First-principles data

Y₅SbTe₄ [I4/mmm, no. 139] was studied in r2SCAN+rVV10, where its band centre from the Fermi level (filled shells, Te 5s) equals -12.76 eV, its electrons per atom (filled shells, Te 5p) equals 4.5 and its band centre from the Fermi level (filled shells, Te 5p) equals -4.44 eV.
Within DFT-HSE06, Rb₂GeSb₂ [Ibam, no. 72] (in the unit cell of Rb₂SnSb₂) is found to have an elastic Debye temperature of 129.6 K.
AgCrP₂O₇ [P2₁/c, no. 14] was studied in r2SCAN+U shifted to the HSE06 gap, where its refractive index at long wavelengths equals 1.77, its electronic permittivity equals 3.13, its refractive index at 589 nm equals 1.79, its birefringence at long wavelengths equals 0.023, its birefringence at 589 nm equals 0.023 and its Abbe number equals 48.
Within r2SCAN+rVV10, amorphous Si84Al10B6 oxide (remark: a learned potential made the glass) is found to have a Cahill-Pohl minimum thermal conductivity at 300 K of 1.0 W/(m K), a Cahill-Pohl minimum thermal conductivity at high temperature of 1.2 W/(m K), a longitudinal speed of sound of 5.86 km/s and a transverse speed of sound of 3.50 km/s.